Computed values

cubic Ca6Si2O in Fm-3m was studied in r2SCAN + spin-orbit coupling (remark: The undoped crystal's own electrons and holes change the coefficient by 10 μV/K or more up to 10¹⁹ per cm³ at 600 K and up to 10²⁰ at 900 K, and the second set's often at heavier doping and lower temperature too. Those values, of which some even have their sign reversed, hang on the gap, and on giving electrons and holes the same relaxation time. r2SCAN usually makes a gap too narrow. HSE06 gives these bands a gap of 0.73 eV), where its undoped Seebeck coefficient (300 K) equals -624 μV/K, its undoped Seebeck coefficient (600 K) equals -316 μV/K and its undoped Seebeck coefficient (900 K) equals -223 μV/K. Within GGA-PBEsol, hexagonal TiTaAlN in P-6m2 (remark: without LO-TO splitting) is found to have a top optical phonon of 594 cm-1. Within r2SCAN+rVV10 shifted to the HSE06 gap, C13H13FO4 in P21 is found to have a refractive index at 589 nm (at 53° from a) of 1.66, a refractive index at 589 nm (along b) of 1.67 and a refractive index at 589 nm (at 36° from c) of 1.72. Cs2OsO2Br4 in I4/mmm was studied in HSE, where its calculated band gap equals 2.81 eV. Within r²SCAN, tetragonal YLuCr2O8 in I-4m2 (1 + 1 superlattice) is found to have a density of 5.278 g/cm³, a mean distance to the nearest neighbour of 1.801 Å, a lattice constant a of 7.080 Å, a lattice constant c of 6.225 Å, a mean distance from Y to its 8 nearest neighbours of 2.355 Å and a mean distance from Lu to its 8 nearest neighbours of 2.332 Å. Within r²SCAN, B-type gadolinium disilicate is found to have a net moment of 0.00 μB/atom. Within PBEsol+D3(BJ), triclinic BaCuAgSnS3Se in P1 (remark: doubtful: it includes the strain energy of another functional's geometry) is found to have an energy of formation of -0.81 eV/atom. A sheet of MoSeTe in Imm2 (2 layers) was studied in rVV10, where its cleavage energy equals 0.48 J/m2. tetragonal Sc3ZrPt4 in I4/mmm was studied in r²SCAN, where its daylight through a 10 nm film equals 54 %, its width of hyperbolic range equals 0.00 eV and its mean interband ε2 from 800 to 2500 nm equals 13. monoclinic LaNiGa11 in C2/m was studied in r²SCAN, where its quadrupole coupling size (Ni) equals 5.74 MHz and its highest NQR line (Ni) equals 2.99 MHz. Within HSE, monoclinic K3TiCl7 in Cm is found to have a calculated band gap of 3.18 eV. orthorhombic GaSeF in Pnnm was studied in r2SCAN+rVV10, where its bulk modulus equals 35 GPa.